Co₂Cu₁₃ (C2/m) by GGA-PBEsol -> cell volume 335.4 Å³, number of atoms in the cell 30
Ge₂In₂STe₄ (Cm) by MACE-MPA-0 (machine-learned potential) -> cell volume 553.6 Å³, number of atoms in the cell 18